compound	space group	functional	result
CoIrGe₂	Pmn2₁, no. 31	optB88-vdW	unit cell volume 121.5 Å³; number of formula units Z 2
Zr2ZnN	Cmcm	PET-OMat-S (machine-learned potential)	unit cell volume 252.0 Å³; number of atoms in the cell 16
Hf2ZrW3N6	P3	r²SCAN	unit cell volume (Z = 1) 139.3 Å³
LaAlO₃	R3̄, no. 148	optPBE-vdW	unit cell volume (hexagonal axes, 30 atoms) 383.6 Å³
Mg₂CdZnSe₄	R3m, no. 160	r²SCAN	unit cell volume (hexagonal axes, 24 atoms) 624.1 Å³; volume per atom 26.00 Å³
Bi₂P₂TeS	Pmn2₁, no. 31	GGA-PBEsol	unit cell volume 293.8 Å³; number of atoms in the cell 12
Sc₃TlB	Pm3̄m, no. 221	r²SCAN	unit cell volume (Z = 1) 102.2 Å³
2MC-Sb₅O₇I	-	GGA-PBE	unit cell volume (Z = 4) 1109 Å³